Calculated properties

With r2SCAN, we obtain for tetragonal Al2La4O in I4/mmm, No. 139 a unit-cell volume of 404.2 Å³ and a number of formula units Z of 2.
With optB88-vdW, we obtain for monoclinic HfTeSe in C2/m, No. 12 a volume of the conventional unit cell of 344.5 Å³ and a number of formula units Z of 4.
With PBEsol, we obtain for hexagonal lithium metatantalate in P6322, No. 182 a volume of the unit cell of 97.62 Å³, a number of atoms in the cell of 10 and a volume per atom of 9.762 Å³.
With r2SCAN, we obtain for BaGdLuO4 in Cmcm a volume of the conventional unit cell of 449.4 Å³, a number of formula units Z of 4 and a volume per atom of 16.05 Å³.
With N12, we obtain for trigonal IrRbSbO6 in P312, No. 149 a volume of the unit cell of 151.7 Å³ and a number of formula units Z of 1.
Calculations on monoclinic VNb3Se10 in Pm, No. 6 with r²SCAN+D3(BJ) yield a conventional cell volume of 358.4 Å³, a number of formula units Z of 1 and a volume per atom of 25.60 Å³.
Calculations on tetragonal AlHg2CuSe4 in I-42m, No. 121 with PET-OMat-S (machine-learned potential) yield a volume of the conventional unit cell of 419.0 Å³ and a number of formula units Z of 2.
With r2SCAN, we obtain for tetragonal Nb3Ca2Ge4 in P41212, No. 92 a conventional cell volume of 692.3 Å³ and a number of formula units Z of 4.
With HSE06, we obtain for triclinic Cd21Se22S in P-1, No. 2 a unit cell volume (44 atoms) of 1037 Å³ and a volume per atom of 23.56 Å³.
With LAK, we obtain for trigonal HfLi2P2 in P-3m1, No. 164 a unit-cell volume of 84.92 Å³, a number of formula units Z of 1 and a volume per atom of 16.98 Å³.
With r²SCAN+SOC, we obtain for trigonal TiTa3C2Si2 in P3m1, No. 156 a volume of the conventional unit cell (Z = 1) of 107.8 Å³.
Calculations on monoclinic Ti5Cr3Li4O16 in Cm, No. 8 with r²SCAN+U yield a volume of the unit cell (56 atoms) of 559.4 Å³.
Calculations on rhombohedral MoNbNaO6 in R3, No. 146 with r2SCAN yield a unit cell volume (hexagonal axes, 27 atoms) of 345.9 Å³ and a volume per atom of 12.81 Å³.
With PBEsol, we obtain for orthorhombic W2S2TeSe in Imm2, No. 44 a cell volume (24 atoms) of 490.3 Å³.
Calculations on rhombohedral tricalcium tellurate in R-3, No. 148 with r2SCAN yield a unit cell volume (hexagonal axes, Z = 6) of 844.2 Å³.
Calculations on orthorhombic ordered Ta0.25Nb0.75Bi in Pmm2, No. 25 with MS2 yield a volume of the unit cell of 179.3 Å³ and a number of atoms in the cell of 8.